BeZnSe2 [I-42d] / r2SCAN+D4 / volume of the conventional unit cell (Z = 4): 312.8 Å³ / volume per atom: 19.55 Å³
hexagonal Mo₃WS₂Se₆ [P6̄m2] / r2SCAN+D3(BJ) / volume of the conventional unit cell: 237.5 Å³ / number of atoms in the cell: 12 / volume per atom: 19.79 Å³
hexagonal InZr₄B₂S [P6̄m2] / SevenNet-0 (machine-learned potential) / volume of the conventional unit cell: 143.3 Å³ / number of formula units Z: 1
orthorhombic GaLiSi₂O₆ [Pma2] / r²SCAN / volume of the conventional unit cell (20 atoms): 260.0 Å³